First-principles data

formula  symmetry  method  electron band mass [m0]
C7H3Br2NO  P-1  r2SCAN+rVV10  6.60
Li2BiPuO6  R-3  DFT (r2SCAN)  2.30